Compound  Space group  Theory  Remark  Result
YSc4AlN6  P3m1  PBEsol  -  volume of the unit cell (Z = 1) 134.2 Å³
MoGaO3  #11  HSE06  not the ground state  volume of the unit cell 127.3 Å³; number of formula units Z 2
TbFe4Al8  #139  r2SCAN  -  volume of the unit cell 380.1 Å³; number of formula units Z 2; volume per atom 14.62 Å³
In2Al4Sb3As3  #156  N12  -  volume of the unit cell 326.2 Å³; number of atoms in the cell 12
Ti4MoC2N3  R3m  PBEsol  -  volume of the unit cell (hexagonal axes) 289.5 Å³; number of formula units Z 3
MgPuO4  P21/c  r2SCAN+U  -  volume of the unit cell (12 atoms) 154.4 Å³; volume per atom 12.87 Å³
CdRu2Al3  #123  PET-OMAD-S (machine-learned potential)  -  volume of the unit cell 87.93 Å³; number of atoms in the cell 6
GaAlSb2  #115  PBE+D3(BJ)  -  volume of the unit cell (4 atoms) 115.5 Å³